[PBEsol+DMFT] tetragonal Sn4AuCo (space group No. 123): Sommerfeld parameter γ = 7.668 mJ/(mol K²)
[PBEsol+DMFT] trigonal In3Ni2 (space group No. 164): Sommerfeld parameter γ = 4.590 mJ/(mol K²)
[r2SCAN meta-GGA] triclinic Cu6AgLa4S10 (space group No. 2): E_above_hull = 15 meV atom⁻¹, E_coh = 4.75 eV atom⁻¹, electronic density of states at the Fermi level N(EF) = 0.44 per eV per atom, γ_bare = 21.8 mJ/(mol K²), ρ = 5.50 g/cm^3
[PBEsol+DMFT] rhombohedral ZnRh3La2 (space group No. 166): Sommerfeld parameter γ = 7.254 mJ/(mol K²)
[r2SCAN meta-GGA] monoclinic InMn2Na3Se6 (space group No. 12): E_above_hull = 17 meV atom⁻¹, E_coh = 3.26 eV atom⁻¹, electronic density of states at the Fermi level N(EF) = 0.39 per eV per atom, γ_bare = 11.0 mJ/(mol K²), ρ = 4.75 g/cm^3
[r2SCAN meta-GGA] perovskite RuCaO3: Cv(50 K) = 10.0 J/(mol K), Cv(100 K) = 38.0 J/(mol K), Cv(200 K) = 80.0 J/(mol K), Cv(298 K) = 99.5 J/(mol K), Cv(600 K) = 117.5 J/(mol K), Cv(1000 K) = 122.0 J/(mol K)
[r2SCAN+rVV10] orthorhombic Bi2SnIn2Ca (space group No. 26): E_above_hull = 109 meV atom⁻¹, E_coh = 2.92 eV atom⁻¹, electronic density of states at the Fermi level N(EF) = 0.41 per eV per atom, γ_bare = 5.76 mJ/(mol K²), ρ = 7.42 g/cm^3, formation energy with SOC = -0.230 eV atom⁻¹
[r2SCAN meta-GGA] tetragonal InNi2Pr2 (space group No. 127): E_above_hull = 25 meV atom⁻¹, electronic density of states at the Fermi level N(EF) = 0.65 per eV per atom, γ_bare = 7.70 mJ/(mol K²), ρ = 7.76 g/cm^3
[r2SCAN+rVV10] rhombohedral Bi8S3 (space group No. 166): E_above_hull = 37 meV atom⁻¹, E_coh = 2.86 eV atom⁻¹, electronic density of states at the Fermi level N(EF) = 0.06 per eV per atom, γ_bare = 1.5 mJ/(mol K²), ρ = 8.67 g/cm^3, formation energy with SOC = -0.132 eV atom⁻¹
[r2SCAN meta-GGA] tetragonal Ni3MnSr2Ge4 (space group No. 115): E_above_hull = 59 meV atom⁻¹, E_coh = 4.09 eV atom⁻¹, electronic density of states at the Fermi level N(EF) = 0.50 per eV per atom, γ_bare = 11.7 mJ/(mol K²), ρ = 6.47 g/cm^3
[r2SCAN+U] rhombohedral Cr2AlScO6 (space group No. 146): S_vib(50 K) = 2 J/(mol K), S_vib(100 K) = 17 J/(mol K), S_vib(200 K) = 73 J/(mol K), S_vib(298 K) = 134 J/(mol K), S_vib(600 K) = 277 J/(mol K), S_vib(1000 K) = 397 J/(mol K)
[r2SCAN meta-GGA] cubic MgScYLa (space group No. 216): E_above_hull = 86 meV atom⁻¹, E_coh = 3.42 eV atom⁻¹, electronic density of states at the Fermi level N(EF) = 1.27 per eV per atom, γ_bare = 11.96 mJ/(mol K²), ρ = 4.16 g/cm^3
[r2SCAN meta-GGA] tetragonal Ir9CoFe2 (space group No. 123): E_above_hull = 43 meV atom⁻¹, E_coh = 6.56 eV atom⁻¹, electronic density of states at the Fermi level N(EF) = 0.80 per eV per atom, γ_bare = 22.6 mJ/(mol K²), ρ = 19.19 g/cm^3, formation energy with SOC = -0.050 eV atom⁻¹
[r2SCAN+rVV10] rhombohedral ZnLaAsSe (space group No. 166): Cv(50 K) = 41.2 J/(mol K), Cv(100 K) = 74.4 J/(mol K), Cv(200 K) = 92.0 J/(mol K), Cv(298 K) = 96.4 J/(mol K), Cv(600 K) = 98.8 J/(mol K), Cv(1000 K) = 99.6 J/(mol K)
[r2SCAN meta-GGA] Ca2Pt5Si2 (space group P4/mmm): E_above_hull = 77 meV atom⁻¹, E_coh = 5.62 eV atom⁻¹, electronic density of states at the Fermi level N(EF) = 0.33 per eV per atom, γ_bare = 7.02 mJ/(mol K²), ρ = 12 g/cm^3, formation energy with SOC = -0.932 eV atom⁻¹
[PBEsol+DMFT] trigonal NiIr2 (space group No. 164), +2% [11-20] uniaxial strain, lateral dimensions fixed: Sommerfeld parameter γ = 11.010 mJ/(mol K²)
[r2SCAN+rVV10] Zn0.65Mg0.21Ga0.07W0.07O1.18 glass (remark: a learned potential made the glass): phonon entropy at 300 K = 2.60 k_B per atom, zero point energy EZP = 63.5 meV atom⁻¹
[r2SCAN meta-GGA] monoclinic CuPtY2 (space group No. 11): E_above_hull = 0.0 meV atom⁻¹, E_coh = 5.29 eV atom⁻¹, electronic density of states at the Fermi level N(EF) = 0.58 per eV per atom, γ_bare = 5.48 mJ/(mol K²), ρ = 8.29 g/cm^3, formation energy with SOC = -0.830 eV atom⁻¹
[r2SCAN meta-GGA] Tb2Ti2O7 (space group Fd-3m): S_vib(50 K) = 30 J/(mol K), S_vib(100 K) = 74 J/(mol K), S_vib(200 K) = 165 J/(mol K), S_vib(298 K) = 242 J/(mol K), S_vib(600 K) = 409 J/(mol K), S_vib(1000 K) = 543 J/(mol K)
[PBEsol+DMFT] hexagonal InRuSc(10-10) slab (space group No. 189), 4.4 Å thick film: Sommerfeld parameter γ = 4.872 mJ/(mol K²)
[r2SCAN meta-GGA] hexagonal Am4FeOS6 (space group No. 186): E_above_hull = 77 meV atom⁻¹, E_coh = 4.77 eV atom⁻¹, electronic density of states at the Fermi level N(EF) = 0.90 per eV per atom, γ_bare = 25.4 mJ/(mol K²), ρ = 8.40 g/cm^3, formation energy with SOC = -1.951 eV atom⁻¹
[r2SCAN+DMFT at 600 K] KTiO2 (space group R-3m), double counting: following, bands: r2scan, kelvin: 600: DMFT magnetic-ion character of the band-edge states (lesser of the two edge values, 0 if there is no gap or a broad band defines it) = 0.00 %, electronic heat capacity coefficient by DMFT = 19.6 mJ/(mol K²)
[PBEsol+DMFT] trigonal Al5Ni (space group No. 164): Sommerfeld parameter γ = 6.402 mJ/(mol K²)
[r2SCAN+rVV10] cubic Pd4SrSb12 (space group No. 204): E_above_hull = 50 meV atom⁻¹, E_coh = 3.48 eV atom⁻¹, electronic density of states at the Fermi level N(EF) = 0.60 per eV per atom, γ_bare = 24.1 mJ/(mol K²), ρ = 7.56 g/cm^3, formation energy with SOC = -0.339 eV atom⁻¹
[PET-OMAD-S (machine-learned potential)] cubic PdTe2 (space group No. 205): lowest zone-centre optic mode frequency (negative when imaginary) = 51.37 cm-1, linear CTE α_avg (300 K) = 11.25 ppm/K, overall Grueneisen parameter (T = 300 K) = 1.616, Cp(300 K) = 74.13 J/(mol K), standard entropy at 298.15 K = 131.85 J/(mol K) [experimental value: PdTe2 (Cd(OH)2 (C6) type, P-3m1): linear thermal expansion coefficient 30 10⁻⁶/K (along c, 293 to 557 K, high-temperature X-ray diffraction); PdTe2 (P-3m1): heat capacity 18.31 cal/(mol K) (298 K); PdTe2 (merenskyite, P-3m1): standard entropy 126.6 J/(mol K) (298.15 K)]
[r2SCAN meta-GGA] tetragonal Cu2Pd5Ta (space group No. 139): Cv(50 K) = 62.4 J/(mol K), Cv(100 K) = 137.6 J/(mol K), Cv(200 K) = 180.8 J/(mol K), Cv(298 K) = 190.4 J/(mol K), Cv(600 K) = 197.6 J/(mol K), Cv(1000 K) = 198.4 J/(mol K)
[r2SCAN, harmonic, at constant volume] Dy2HfS5 (space group Pnma): harmonic vibrational heat capacity at 298 K calculated with r2SCAN = 182.4 J/(mol K)
[r2SCAN meta-GGA] Y4ScIr5 (space group P4/mmm): E_above_hull = 18 meV atom⁻¹, E_coh = 6.51 eV atom⁻¹, electronic density of states at the Fermi level N(EF) = 0.29 per eV per atom, γ_bare = 6.7 mJ/(mol K²), ρ = 11.76 g/cm^3, formation energy with SOC = -0.871 eV atom⁻¹
[PBEsol+DMFT] tetragonal Ti4P5 (space group No. 87): Sommerfeld parameter γ = 8.145 mJ/(mol K²)
[r2SCAN meta-GGA] Pd2Au3Bi4 (space group C2/m): E_above_hull = 90 meV atom⁻¹, E_coh = 3.14 eV atom⁻¹, electronic density of states at the Fermi level N(EF) = 0.38 per eV per atom, γ_bare = 8.10 mJ/(mol K²), ρ = 13.04 g/cm^3, formation energy with SOC = -0.019 eV atom⁻¹
[r2SCAN meta-GGA] triclinic Au2CuPS4 (space group No. 1): Cv(50 K) = 67.2 J/(mol K), Cv(100 K) = 111.2 J/(mol K), Cv(200 K) = 158.4 J/(mol K), Cv(298 K) = 177.6 J/(mol K), Cv(600 K) = 193.6 J/(mol K), Cv(1000 K) = 197.6 J/(mol K)
[r2SCAN+rVV10] orthorhombic Bi3Ca7N2 (space group No. 65): E_above_hull = 65 meV atom⁻¹, E_coh = 3.86 eV atom⁻¹, electronic density of states at the Fermi level N(EF) = 0.35 per eV per atom, γ_bare = 9.8 mJ/(mol K²), ρ = 5.25 g/cm^3, formation energy with SOC = -1.132 eV atom⁻¹